When Ba2Sr2MnFeTaWO12 (Cc, monoclinic) (double counting: following, kelvin: 600) is calculated with PBEsol+DMFT at 600 K, paramagnetic, the theoretical paramagnetic-phase band gap from dynamical mean-field theory is 0.0 eV, the largest persistent on-site moment along one axis in the paramagnetic DMFT solution is 4.75 μ_B and the largest instantaneous local magnetic moment along one axis from DMFT is 4.78 μ_B.

When MnFeB2 (Amm2) (double counting: fixed, bands: pbesol, kelvin: 300) is calculated with PBEsol+DMFT at 300 K with a fixed double counting, paramagnetic, the theoretical paramagnetic-phase band gap from dynamical mean-field theory is 0.0 eV, the DMFT mass renormalization is 4.80, the Sommerfeld coefficient γ per formula unit from DMFT is 107.3 mJ/(mol K²), the largest persistent on-site moment along one axis in the paramagnetic DMFT solution is 1.40 μ_B and the largest instantaneous local magnetic moment along one axis from DMFT is 2.39 μ_B.

We ran PBEsol+DMFT at 600 K with a fixed double counting, paramagnetic on Fe2Al9 (P21/c, monoclinic) and found that its theoretical paramagnetic-phase band gap from dynamical mean-field theory is 0.0 eV, its DMFT mass renormalization is 1.17, its Sommerfeld coefficient γ per formula unit from DMFT is 17.1 mJ/(mol K²), its largest instantaneous local magnetic moment along one axis from DMFT is 1.61 μ_B and its largest persistent on-site moment along one axis in the paramagnetic DMFT solution is 0.19 μ_B.

When eta-carbide Ti3NiAl2C is calculated with PBEsol+DMFT at 600 K with a fixed double counting, paramagnetic, the theoretical paramagnetic-phase band gap from dynamical mean-field theory is 0.0 eV, the DMFT mass renormalization is 1.17, the Sommerfeld coefficient γ per formula unit from DMFT is 19.3 mJ/(mol K²), the instantaneous local moment from dynamical mean-field theory is 1.593 μ_B and the DMFT persistent local moment is 0.14 μ_B.

When Ni2Pd4Te (P4/mmm, tetragonal) (double counting: fixed, bands: pbesol, kelvin: 600) is calculated with PBEsol+DMFT at 600 K with a fixed double counting, paramagnetic, the theoretical paramagnetic-phase band gap from dynamical mean-field theory is 0.0 eV, the largest persistent on-site moment along one axis in the paramagnetic DMFT solution is 0.68 μ_B and the largest instantaneous local magnetic moment along one axis from DMFT is 1.05 μ_B.

When NbWMn4 (F-43m, cubic) (double counting: fixed, bands: r2scan, kelvin: 600) is calculated with r2SCAN+DMFT at 600 K with a fixed double counting, paramagnetic, the theoretical paramagnetic-phase band gap from dynamical mean-field theory is 0.0 eV.

We ran r2SCAN+DMFT at 600 K with a fixed double counting, paramagnetic on beta-CoSn3 and found that its theoretical paramagnetic-phase band gap from dynamical mean-field theory is 0.0 eV, its DMFT mass renormalization is 1.26, its Sommerfeld coefficient γ per formula unit from DMFT is 5.4 mJ/(mol K²), its largest instantaneous local magnetic moment along one axis from DMFT is 1.38 μ_B and its largest persistent on-site moment along one axis in the paramagnetic DMFT solution is 0.16 μ_B. In experiments on CoSn3 (phase not stated), the band gap is 0 eV (metallic, no gap).

We ran r2SCAN+DMFT at 600 K with a fixed double counting, paramagnetic on VMn (Pm-3m, cubic) (double counting: fixed, bands: r2scan, kelvin: 600) and found that its theoretical paramagnetic-phase band gap from dynamical mean-field theory is 0.0 eV, its DMFT mass renormalization is 1.21, its largest persistent on-site moment along one axis in the paramagnetic DMFT solution is 0.08 μ_B and its largest instantaneous local magnetic moment along one axis from DMFT is 1.84 μ_B.

When Mn2Ga5 (P4/mbm, tetragonal) is calculated with PBEsol+DMFT at 600 K with a fixed double counting, paramagnetic, the theoretical paramagnetic-phase band gap from dynamical mean-field theory is 0.0 eV, the largest instantaneous local magnetic moment along one axis from DMFT is 2.79 μ_B and the DMFT persistent local moment is 2.22 μ_B.

We ran PBEsol+DMFT at 600 K with a fixed double counting, paramagnetic on Ni8GeSi2 (Immm, orthorhombic) and found that its theoretical paramagnetic-phase band gap from dynamical mean-field theory is 0.0 eV, its DMFT mass renormalization is 1.35, its Sommerfeld coefficient γ per formula unit from DMFT is 14.6 mJ/(mol K²), its largest instantaneous local magnetic moment along one axis from DMFT is 0.99 μ_B and its largest persistent on-site moment along one axis in the paramagnetic DMFT solution is 0.07 μ_B.

When Co3GaC (Pm-3m, cubic) is calculated with r2SCAN+DMFT at 600 K with a fixed double counting, paramagnetic, the theoretical paramagnetic-phase band gap from dynamical mean-field theory is 0.0 eV, the largest instantaneous local magnetic moment along one axis from DMFT is 1.42 μ_B and the largest persistent on-site moment along one axis in the paramagnetic DMFT solution is 0.21 μ_B.

We ran PBEsol+DMFT at 600 K with a fixed double counting, paramagnetic on TbTiSi (P4/nmm, tetragonal) (remark: 4f levels left out; 4f moments left out) and found that its theoretical paramagnetic-phase band gap from dynamical mean-field theory is 0.0 eV, its DMFT mass renormalization is 1.22, its Sommerfeld coefficient γ per formula unit from DMFT is 11.6 mJ/(mol K²), its largest instantaneous local magnetic moment along one axis from DMFT is 1.66 μ_B and its largest persistent on-site moment along one axis in the paramagnetic DMFT solution is 0.35 μ_B.

When Fe2B3 (Cmcm, orthorhombic) (double counting: fixed, bands: pbesol, kelvin: 600) is calculated with PBEsol+DMFT at 600 K with a fixed double counting, paramagnetic, the theoretical paramagnetic-phase band gap from dynamical mean-field theory is 0.0 eV, the DMFT mass renormalization is 1.98, the Sommerfeld coefficient γ per formula unit from DMFT is 28.3 mJ/(mol K²), the largest persistent on-site moment along one axis in the paramagnetic DMFT solution is 0.78 μ_B and the largest instantaneous local magnetic moment along one axis from DMFT is 1.86 μ_B.

We ran r2SCAN+DMFT at 600 K with a fixed double counting, paramagnetic on MgVCoPd5 (P4/mmm, tetragonal) (double counting: fixed, bands: r2scan, kelvin: 600) and found that its theoretical paramagnetic-phase band gap from dynamical mean-field theory is 0.0 eV and its largest persistent on-site moment along one axis in the paramagnetic DMFT solution is 0.93 μ_B.

We ran r2SCAN+DMFT at 600 K, paramagnetic on MgVSiO4 (Imma, orthorhombic) (double counting: following, kelvin: 600) and found that its theoretical paramagnetic-phase band gap from dynamical mean-field theory is 2.6 eV, its largest persistent on-site moment along one axis in the paramagnetic DMFT solution is 2.89 μ_B and its largest instantaneous local magnetic moment along one axis from DMFT is 2.97 μ_B.

We ran PBEsol+DMFT at 600 K, paramagnetic on Sr7Sc2Ti4V2Sb2O17 (I4/mmm, tetragonal) (double counting: following, bands: pbesol, kelvin: 600) and found that its theoretical paramagnetic-phase band gap from dynamical mean-field theory is 0.0 eV, its DMFT mass renormalization is 2.42, its Sommerfeld coefficient γ per formula unit from DMFT is 61.5 mJ/(mol K²), its DMFT persistent local moment is 1.34 μ_B and its instantaneous local moment from dynamical mean-field theory is 2.3 μ_B.